Computed values

compound; symmetry; lab value; functional; result
LiSeH·H2O; C2/m; -; r²SCAN+rVV10; "hull distance 0.0 meV atom⁻¹; cohesive energy of the solid 3.28 eV/atom; crystal density 2.31 g/cm^3"
Y₅O₄(SeO₃)₂Br₃; C2/m; -; r2SCAN meta-GGA; "hull distance 0.0 meV atom⁻¹; cohesive energy of the solid 5.65 eV/atom; crystal density 4.96 g/cm^3"
Ca₂BiF; P4/nmm; -; r2SCAN meta-GGA; "hull distance 63 meV atom⁻¹; cohesive energy of the solid 4.03 eV/atom; crystal density 5.28 g/cm^3; ΔEf with SOC -2.181 eV/atom"
calcium carbonate (CaCO₃); P-1; "CaCO3 (R-3c): cohesive energy 2850 kJ/mol (standard enthalpy of atomization); CaCO3 (trigonal (marble), R-3c): density 2.71 g/cm³"; r2SCAN meta-GGA; "hull distance 7 meV atom⁻¹; cohesive energy of the solid 6.07 eV/atom; crystal density 2.77 g/cm^3"